Simulation summary

Compound & Space group & Theory & Density of electronic states at ε$_F$ [per eV per atom] \\
\hline
ScNiIrSi$_2$ & No. 119 & r2SCAN & 0.45 \\